| Formula | Space group | Functional | Remark | E_mix (ref. CuAlO2 and CuLaO2, both R-3m) [meV atom⁻¹] |
|---|---|---|---|---|
| Al2LaCu3O6 | C2/m | SCAN | doubtful: it includes the strain energy of another functional's geometry | 148.8 |